DFT results

Task: estimate the r2SCAN meta-GGA result for Bi2In3ScO4 [Amm2].
Answer: average distance between In and its 4 nearest neighbours 2.190 angstrom